Calculated properties

Crystal; Symmetry; Theory; Result
Y₃Al₂; P4/mbm; r2SCAN; "ħω_p (intraband, unscreened) 2.35 eV; minimum unscreened ħω_p over polarizations 2.16 eV; lowest plasmon energy 12.86 eV; −ε1/ε2 at 633 nm 0.59; percentage of solar radiation absorbed by an opaque slab 44 %; T_lum (film thickness 10 nm) 45 %"
Ca₂PtGeSi₂; Fmmm; r2SCAN; "ħω_p (intraband, unscreened) 3.19 eV; minimum unscreened ħω_p over polarizations 2.20 eV; lowest plasmon energy 14.59 eV; percentage of solar radiation absorbed by an opaque slab 56 %; T_lum (film thickness 10 nm) 32 %; spectral extent of optical hyperbolicity 0.00 eV"
Y2Ru2Si2B; C2/m; r2SCAN; "ħω_p (intraband, unscreened) 3.08 eV; minimum unscreened ħω_p over polarizations 2.07 eV; lowest plasmon energy 17.31 eV; percentage of solar radiation absorbed by an opaque slab 53 %; T_lum (film thickness 10 nm) 29 %; spectral extent of optical hyperbolicity 0.00 eV"
Zr₂B; R3m; r2SCAN; "ħω_p (intraband, unscreened) 3.28 eV; minimum unscreened ħω_p over polarizations 1.82 eV; lowest plasmon energy 17.82 eV; −ε1/ε2 at 633 nm 0.21; percentage of solar radiation absorbed by an opaque slab 41 %; T_lum (film thickness 10 nm) 26 %"
A15 Nb₃Os; Pm3̄n; r2SCAN; "ħω_p (intraband, unscreened) 4.77 eV; lowest plasmon energy 10.69 eV; percentage of solar radiation absorbed by an opaque slab 34 %; T_lum (film thickness 10 nm) 11 %; ⟨ε2^inter⟩ (800–2500 nm) 56"
Ba₅La₃S₈; R3̄m; r2SCAN+rVV10; "ħω_p (intraband, unscreened) 3.60 eV; lowest plasmon energy 1.57 eV; spectral width of the transmission window above the plasmon 0.18 eV; percentage of solar radiation absorbed by an opaque slab 63 %; T_lum (film thickness 10 nm) 91 %; spectral extent of optical hyperbolicity 0.00 eV"
LaCo2B2; I4/mmm; r2SCAN; "ħω_p (intraband, unscreened) 3.83 eV; minimum unscreened ħω_p over polarizations 3.58 eV; lowest plasmon energy 13.95 eV; percentage of solar radiation absorbed by an opaque slab 49 %; T_lum (film thickness 10 nm) 30 %; spectral extent of optical hyperbolicity 0.00 eV"
LaScPd₂; R3̄m; r2SCAN; "ħω_p (intraband, unscreened) 3.94 eV; minimum unscreened ħω_p over polarizations 3.30 eV; lowest plasmon energy 10.66 eV; −ε1/ε2 at 633 nm 0.37; percentage of solar radiation absorbed by an opaque slab 44 %; T_lum (film thickness 10 nm) 35 %"